- zirconium ruthenium oxide (ZrRu2O6) (Pmn21): DFT (r2SCAN) maximum atomic magnetic moment μ_max 1.00 Bohr magnetons, volume magnetization μ0M 0.00 T, magnitude of the spin polarization at the Fermi level 0.00 %
- Mg3CoRh2Sn3 intermetallic (P-62m): DFT (r2SCAN) interband ε2 at 0.5 eV 82, interband ε2 at 0.75 eV 50, interband ε2 at 1 eV 32, interband ε2 at 1.25 eV 32, interband ε2 at 1.5 eV 27, interband ε2 at 2 eV 14
- Ba4BiPO (I4mm): DFT (r2SCAN) no 2.862, n (E ∥ c) 2.774
- LaYCuZn intermetallic (F-43m): DFT-PBEsol mean atomic volume 22.7 A^3/atom
- La4Rh3Zn intermetallic (Pmm2): DFT (r2SCAN) reflectance at 450 nm 52 %, reflectance at 550 nm 54 %, reflectance at 633 nm 55 %, reflectance at 650 nm 55 %
- ScMgRuCu intermetallic (F-43m): DFT (r2SCAN) L* (CIELAB colour) 78, CIE 1976 a* coordinate 2, colour coordinate b* 6, metric chroma C*ab 6
- Mg3Cd3Se5Te (P3m1): vdW-DF2 arithmetic mean of the Voigt and Reuss shear moduli 14.10 GPa, isotropic Young's modulus in the Voigt–Reuss–Hill (VRH) scheme 37.65 GPa, elastic modulus C11 58.32 GPa, elastic modulus C12 30.27 GPa, elastic modulus C13 24.75 GPa, elastic modulus C33 67.26 GPa
- iron gallium silicide (Fe6GaSi) (P4/mmm): DFT (r2SCAN) 400–700 nm absorption cross section per volume of a sphere in water in the small-particle limit 16 μm²/μm³, 700–1350 nm absorption cross section per volume of a sphere in water in the small-particle limit 6.6 μm²/μm³
- AlPSe2S2 (P222): r2SCAN+rVV10 11 component of the elastic stiffness tensor in Voigt notation 66.8 GPa, 12 component of the elastic stiffness tensor in Voigt notation -0.4 GPa, 13 component of the elastic stiffness tensor in Voigt notation 9.3 GPa, 22 component of the elastic stiffness tensor in Voigt notation 50.8 GPa, 23 component of the elastic stiffness tensor in Voigt notation 5.3 GPa, 33 component of the elastic stiffness tensor in Voigt notation 11.0 GPa
- NaHgF3 (P213): DFT (r2SCAN) (remark: without LO-TO splitting) maximum zone-center phonon frequency (no LO-TO splitting) 405 cm-1
- neodymium platinum germanide (NdPt2Ge2) (I4/mmm): DFT (r2SCAN) average Nd Bader charge 1.68 e, average Pt Bader charge -0.95 e, average Ge Bader charge 0.11 e
- BaP3 (C2/m), electrons: r2SCAN+SOC (remark: The undoped crystal's own electrons and holes change the coefficient by 10 μV/K or more up to 10¹⁹ per cm³ at 900 K, and the second set's often at heavier doping and lower temperature too. Those values hang on the gap, and on giving electrons and holes the same relaxation time. r2SCAN usually makes a gap too narrow. HSE06 gives these bands a gap of 1.16 eV) peak relaxation-time-normalized power factor at 300 K 5.1 ×10¹⁰ W/(m K² s), peak relaxation-time-normalized power factor at 600 K 12 ×10¹⁰ W/(m K² s), peak relaxation-time-normalized power factor at 900 K 21 ×10¹⁰ W/(m K² s)
- Fm-3m TaN(100) on P63/mmc BaAgP(10-10): r2SCAN+rVV10 shortest interfacial contact distance 2.22 Å, dipole-induced potential shift at the interface -0.25 eV
- Ti6C3N2 (C2/m), (010) plane strained biaxially by -2%: DFT-PBEsol density of states N(E) averaged over approximately EF ± 0.4 eV 0.341 states/eV per atom, E_strain 14.17 meV/atom, half-trace of the in-plane stress tensor (compression negative) -10.91 GPa
- AgCuI2 (I-42d): DFT (r2SCAN) bulk modulus 36 GPa
- Ti3RuCN3 (R3m), fixed Ti3NbCN3 cell: hybrid DFT (HSE06) calculated energy gap 0.00 eV